Task: estimate the HSE06 result for CaCl6Cs2Sr (Fm-3m).
Answer: calculated Eg (direct) 6.61 eV and bandgap calculated with spin–orbit coupling (SOC) 6.59 eV